Simulation summary

Within DFT-r2SCAN, the Sc-Mg compound Sc$_3$Mg (space group P6$_3$/mmc) is found to have an energy above hull of 34 meV/atom, a cohesive energy of 3.44 eV/atom, a states at Fermi level of 1.21 per eV per atom, an unenhanced Sommerfeld coefficient of 11.44 mJ/(mol K²) and a density of 2.72 g/cm³. LiLa$_2$Rh$_4$P$_3$ (lithium lanthanum rhodium phosphide) (space group P-4m2) was studied in DFT-r2SCAN, where its energy above hull equals 6 meV/atom, its cohesive energy equals 5.30 eV/atom, its states at Fermi level equals 0.33 per eV per atom, its unenhanced Sommerfeld coefficient equals 7.9 mJ/(mol K²) and its density equals 7.84 g/cm³. Heusler TiCo2Al (space group Fm-3m) was studied in PBEsol+DMFT, where its electronic heat capacity coefficient γ equals 18.824 mJ/(mol K²). Within PBEsol+DMFT, the Zr-Ti-Zn-Ga compound ZrTiZnGa (space group I-4m2) is found to have an electronic heat capacity coefficient γ of 8.872 mJ/(mol K²). ReNiPdSe$_6$ (rhenium nickel palladium selenide) (space group P312) was studied in PBEsol+DMFT, where its electronic heat capacity coefficient γ equals 19.224 mJ/(mol K²). Within PET-MAD, harmonic, at constant volume, on a structure that the potential relaxed and DFT didn't, SrCo2GeO6 (space group P63/m) is found to have a harmonic heat capacity at 298 K by a learned potential of 179 J/(mol K). the Hf-Ga compound Hf$_5$Ga (space group Cmmm) was studied in DFT-r2SCAN, where its energy above hull equals 96 meV/atom, its cohesive energy equals 5.91 eV/atom, its states at Fermi level equals 0.98 per eV per atom, its unenhanced Sommerfeld coefficient equals 13.92 mJ/(mol K²), its density equals 12.84 g/cm³ and its formation energy with spin-orbit coupling equals -0.135 eV/atom. Within PBEsol+DMFT, Pd3SeS5 (space group R3) is found to have an electronic heat capacity coefficient γ of 7.911 mJ/(mol K²). the Mg-Ag-Au compound Mg$_5$AgAu$_3$ (space group P6$_3$/mcm) was studied in DFT-r2SCAN, where its energy above hull equals 18 meV/atom, its cohesive energy equals 2.89 eV/atom, its states at Fermi level equals 0.26 per eV per atom, its unenhanced Sommerfeld coefficient equals 5.49 mJ/(mol K²), its density equals 8.32 g/cm³ and its formation energy with spin-orbit coupling equals -0.493 eV/atom. Within r2SCAN+rVV10, harmonic, Sc$_3$Se$_2$S$_2$ (space group C2/m) is found to have a ratio of the lowest phonon gap's upper edge to its lower (1 if there is no gap) by r2SCAN of 1.04, a zero-point energy by r2SCAN of 37.5 meV per atom and a vibrational entropy at 298 K by r2SCAN of 201.6 J/(mol K). the Ti-Co-Ga compound Ti$_4$CoGa$_3$ (space group Pmm2) was studied in DFT-r2SCAN, where its energy above hull equals 91 meV/atom, its cohesive energy equals 4.42 eV/atom, its states at Fermi level equals 0.67 per eV per atom, its unenhanced Sommerfeld coefficient equals 12.64 mJ/(mol K²) and its density equals 6.22 g/cm³. SnP (space group I4mm) was studied in DFT-PBEsol, where its lowest optical phonon at the zone centre (negative if imaginary) equals 202.4 cm⁻¹, its mean linear thermal expansion coefficient at 300 K equals 9.173 10⁻⁶/K, its mean Grüneisen parameter at 300 K equals 0.924, its heat capacity at constant pressure at 300 K equals 47.62 J/(mol K) and its entropy at 298.15 K equals 69.40 J/(mol K). Within DFT-r2SCAN, the Hf-Ti-In compound Hf$_3$TiIn$_4$ (space group Pmna) is found to have an energy above hull of 83 meV/atom, a cohesive energy of 4.35 eV/atom, a states at Fermi level of 0.70 per eV per atom, an unenhanced Sommerfeld coefficient of 13.12 mJ/(mol K²), a density of 10.17 g/cm³ and a formation energy with spin-orbit coupling of -0.179 eV/atom. the Sc-Ti-Ag compound ScTiAg (space group P4/nmm) was studied in PBEsol+DMFT, where its electronic heat capacity coefficient γ equals 8.127 mJ/(mol K²). Zr$_3$CoN (zirconium cobalt nitride) (space group Cmcm) was studied in DFT-r2SCAN, where its energy above hull equals 0.0 meV/atom, its cohesive energy equals 6.28 eV/atom, its states at Fermi level equals 0.43 per eV per atom, its unenhanced Sommerfeld coefficient equals 5.10 mJ/(mol K²) and its density equals 7.12 g/cm³. ZrSn$_3$O$_8$ (zirconium tin oxide) (space group P2/m) was studied in r2SCAN, quasi-harmonic to first order, at constant pressure, with the electrons' part, if any, where its heat capacity at constant pressure at 300 K by r2SCAN equals 226 J/(mol K). Within DFT-r2SCAN, the Y-Fe-Zn compound Y$_2$FeZn (space group P4/mmm) is found to have an energy above hull of 139 meV/atom, a cohesive energy of 3.66 eV/atom, a states at Fermi level of 0.98 per eV per atom, an unenhanced Sommerfeld coefficient of 9.20 mJ/(mol K²) and a density of 5.65 g/cm³. Within DFT-r2SCAN, In$_2$AlN$_3$ (indium aluminum nitride) (space group Cmc2$_1$) is found to have a vibrational entropy (50 K) of 7.8 J/(mol K), a vibrational entropy (100 K) of 28.2 J/(mol K), a vibrational entropy (200 K) of 70.8 J/(mol K), a vibrational entropy (298 K) of 108.6 J/(mol K), a vibrational entropy (600 K) of 195.6 J/(mol K) and a vibrational entropy (1000 K) of 267.6 J/(mol K). Mg4CuZn (space group I422) was studied in DFT-r2SCAN, where its energy above hull equals 17 meV/atom, its cohesive energy equals 2.12 eV/atom, its states at Fermi level equals 0.30 per eV per atom, its unenhanced Sommerfeld coefficient equals 4.32 mJ/(mol K²) and its density equals 3.38 g/cm³. Within PET-MAD, harmonic, at constant volume, on a structure that the potential relaxed and DFT didn't, Sr$_3$Nb$_2$As$_4$ (strontium niobium arsenide) (space group Pmn2$_1$) is found to have a harmonic heat capacity at 298 K by a learned potential of 214.2 J/(mol K). Within DFT-r2SCAN, Pd2Sn8Sb (space group P1) is found to have an energy above hull of 130 meV/atom, a cohesive energy of 3.41 eV/atom, a states at Fermi level of 0.36 per eV per atom, an unenhanced Sommerfeld coefficient of 9.3 mJ/(mol K²), a density of 7.43 g/cm³ and a formation energy with spin-orbit coupling of -0.054 eV/atom. Within DFT-r2SCAN, Li$_2$BeCl$_4$ (lithium beryllium chloride) (space group Pnma) is found to have an isochoric heat capacity (50 K) of 36.4 J/(mol K), an isochoric heat capacity (100 K) of 88.9 J/(mol K), an isochoric heat capacity (200 K) of 135.8 J/(mol K), an isochoric heat capacity (298 K) of 153.3 J/(mol K), an isochoric heat capacity (600 K) of 168.7 J/(mol K) and an isochoric heat capacity (1000 K) of 172.2 J/(mol K). Within DFT-r2SCAN, HoNiB$_4$ (holmium nickel boride) (space group I4/mmm) is found to have an energy above hull of 0.0 meV/atom, a states at Fermi level of 0.28 per eV per atom, an unenhanced Sommerfeld coefficient of 3.90 mJ/(mol K²) and a density of 7.47 g/cm³. Mn$_2$MoN (manganese molybdenum nitride) (space group R3m) (under biaxial strain of +2% in the (11-20) plane) was studied in PBEsol+DMFT, where its electronic heat capacity coefficient γ equals 26.468 mJ/(mol K²).